Calculated properties

We ran PET-OMat-S (machine-learned potential) on Gd2BiO2 [Fmmm] and found that its cell volume is 427.0 Å³ and its number of formula units Z is 4. We ran MACE-MPA-0 (machine-learned potential) on HfNiSi2 [Pmn2_1] and found that its unit cell volume is 112.2 Å³, its number of formula units Z is 2 and its volume per atom is 14.03 Å³. We ran r2SCAN+rVV10 on Y2Ti3O9 [Pna2_1] and found that its conventional cell volume (Z = 4) is 651.8 Å³ and its volume per atom is 11.64 Å³. We ran PBEsol on GdNiBi [F-43m] and found that its cell volume (Z = 4) is 265.5 Å³. We ran r2SCAN+rVV10 on FrRb3Se2 [P-4m2] and found that its unit cell volume is 268.5 Å³ and its number of formula units Z is 1. We ran PBEsol on KSeAsS [Cc] and found that its conventional cell volume (16 atoms) is 496.2 Å³. When K3P [P6_3/mmc] is calculated with PBE, the volume of the unit cell is 287.8 Å³ and the number of formula units Z is 2. We ran PBE on Ca3Cu2O4Cl2 [I4/mmm] and found that its cell volume (Z = 2) is 330.1 Å³. When Cd6SeTe5 [P3m1] is calculated with PBEsol, the volume of the unit cell is 400.0 Å³ and the number of formula units Z is 1. We ran r2SCAN+rVV10 on KPbHgCl5 [C2/c] and found that its unit-cell volume (Z = 4) is 1014 Å³. We ran PBE on ScGa3Al2P6 [P3m1] and found that its unit cell volume (Z = 1) is 261.6 Å³. We ran MACE-MPA-0 (machine-learned potential) on NiRu2Si2 [Pmma] and found that its conventional cell volume is 136.8 Å³, its number of atoms in the cell is 10 and its volume per atom is 13.68 Å³. We ran PET-OMat-S (machine-learned potential) on LuCu2Ni2In [P-4m2] and found that its unit cell volume (Z = 2) is 176.7 Å³. When Nb2W2C3 [I4/mmm] is calculated with PBEsol, the conventional cell volume (Z = 2) is 164.8 Å³. We ran r2SCANh on cubic Ba2BiTaO6 [Fm-3m] and found that its unit cell volume (Z = 4) is 633.2 Å³. We ran r²SCAN on Ba2RhH6 [Fm-3m] and found that its cell volume V (Z = 4) is 520.6 Å³ and its volume per atom is 14.46 Å³.